Simulation summary

Crystal, Space group, Case, Functional, Remark, Result, measured
trigonal Nb4Ge2CN, No. 164, -, DFT-r2SCAN, "metallic, and in good metals electrons carry most of the heat", Pugh's ductility index (B/G) 2.18; longitudinal sound velocity 6.50 km/s; transverse sound velocity 3.47 km/s; average elastic wave velocity v_m 3.88 km/s; characteristic Debye temperature Θ 476 K; theoretical minimum κ_L 1.3 W/(m·K), -
cubic Mg3Al2Si3O12, No. 230, (110)-oriented surface, DFT-r2SCAN, -, surface energy σ 2.0 J/m^2, -
orthorhombic Co5RhGa6, No. 65, -, DFT-r2SCAN, -, average atomic basin volume of cobalt from Bader analysis 12.0 Å3; average atomic basin volume of rhodium from Bader analysis 16.1 Å3; average atomic basin volume of gallium from Bader analysis 11.4 Å3, -
triclinic C12H22Co5O14, No. 2, -, r2SCAN+rVV10, -, depth of the opposite-spin VBM below the overall VBM 0.09 eV; opposite-spin CBM relative to the overall CBM 0.01 eV, -
cubic CaF2, No. 225, V_{Ca}-V_{Ca} complex, DFT-HSE06, the host may rearrange around v_Ca–v_Ca(0); the host may rearrange around v_Ca(+1); a lower state of v_Ca(+1) may be missing, pair binding energy for Fermi level at the host's own trapped hole's level (positive means attraction) -0.13 eV, -
WC-type NbN, No. 187, "(10-10)-oriented surface, outermost layer N, subsurface Nb", DFT-r2SCAN, -, E_vac − E_F 5.5 eV, NbN (phase not stated): work function 3.92 eV
orthorhombic YbPdIn2, No. 63, -, DFT-r2SCAN, -, Yb-5d N(E_F) per eV per Yb atom 0.37; Yb-4f N(E_F) per eV per Yb atom 1.38; Pd-4d N(E_F) per eV per Pd atom 0.15; In-5s N(E_F) per eV per In atom 0.050; In-5p N(E_F) per eV per In atom 0.40, -
triclinic RbBrCl3, No. 1, -, r2SCAN+rVV10, -, ⟨q_Bader⟩(Rb) 0.88 e; ⟨q_Bader⟩(Br) 0.13 e; ⟨q_Bader⟩(Cl) -0.34 e, -
Hf2TaS3Te3, -, freestanding sheet, DFT (LDA), -, mean density of states in a window of roughly ±0.4 eV centred on E_F 0.430 states/eV per atom, -
hexagonal MoRu3, No. 194, -, DFT-r2SCAN, -, Mo RMS displacement per axis at 298 K 0.058 angstrom; Ru RMS displacement per axis at 298 K 0.053 angstrom, -
monoclinic Pd8In2Bi, No. 12, -, DFT-r2SCAN, -, average interband contribution to Im(ε) in the 800–2500 nm range 32, -
trigonal ZrRh3Ga2, No. 164, -, DFT-r2SCAN, -, atomic volume 15 Å³/atom, -
tetragonal YAgCr2O8, No. 82, -, DFT-r2SCAN, signs depend on the cell's orientation, electronic part of the linear electro-optic coefficient r51 2.65 pm/V; electronic part of the linear electro-optic coefficient r13 2.44 pm/V; electronic part of the linear electro-optic coefficient r63 -0.17 pm/V; electronic part of the linear electro-optic coefficient r41 -0.19 pm/V, -
Tl4TiSe4, P21/c, -, r2SCAN+rVV10, -, ⟨q_Bader⟩(Tl) 0.53 e; ⟨q_Bader⟩(Ti) 1.65 e; ⟨q_Bader⟩(Se) -0.94 e, -
monoclinic AlPO4, No. 5, -, DFT-r2SCAN, -, "highest transverse thin-film piezoelectric coefficient e_31,f 0.04 C/m²; maximum thin-film energy harvesting figure of merit 0.06 GPa", -
orthorhombic La2IrPtIn4, No. 38, -, DFT-r2SCAN, -, per-atom electron population of the occupied Pt(5d) states 8.9; centre of gravity of the occupied Pt 5d states with respect to the Fermi energy -3.51 eV; per-atom electron population of the occupied In(5s) states 1.1; centre of gravity of the occupied In 5s states with respect to the Fermi energy -6.02 eV; per-atom electron population of the occupied In(5p) states 2.0; centre of gravity of the occupied In 5p states with respect to the Fermi energy -2.93 eV, -
orthorhombic Pd3PtAg4, No. 71, -, DFT-r2SCAN, -, per-atom electron population of the occupied Pd(4d) states 9.4; centre of gravity of the occupied Pd 4d states with respect to the Fermi energy -2.21 eV; per-atom electron population of the occupied Pt(5d) states 9.1; centre of gravity of the occupied Pt 5d states with respect to the Fermi energy -2.50 eV; per-atom electron population of the occupied Ag(4d) states 9.9; centre of gravity of the occupied Ag 4d states with respect to the Fermi energy -4.44 eV, -
BaMg2Au, Cmcm, -, DFT-r2SCAN, -, stiffness matrix element C44 17.1 GPa; stiffness matrix element C55 30.9 GPa; stiffness matrix element C66 19.6 GPa, -
Bi2ZrO5, Pnma, -, DFT-r2SCAN, -, atomic volume 13 Å³/atom, -
rhombohedral Bi2TeS, No. 160, -, DFT-r2SCAN, -, atomic volume 29 Å³/atom, -
rhombohedral AgNi2O4, No. 166, -, r2SCAN+U, -, ρλ product along the least favorable axis 30.4 ×10⁻¹⁶ Ω m²; transport spin polarization 100 %, -
Sc2Ni3Zn4, Fmmm, -, DFT-r2SCAN, -, per-atom electron population of the occupied Sc(3d) states 2.1; centre of gravity of the occupied Sc 3d states with respect to the Fermi energy -2.17 eV; per-atom electron population of the occupied Ni(3d) states 8.9; centre of gravity of the occupied Ni 3d states with respect to the Fermi energy -2.04 eV; per-atom electron population of the occupied Zn(3d) states 10; centre of gravity of the occupied Zn 3d states with respect to the Fermi energy -7.59 eV, -
monoclinic Na3GaB4O9, No. 11, -, DFT-r2SCAN, -, energy above the convex hull 0.0 meV atom⁻¹; cohesive energy 5.77 eV per atom; crystal density 2.99 g/cm³, -
L12 Mn3Sb, Pm-3m, -, DFT-r2SCAN, -, magnetization M 0.8 μ_B/atom, -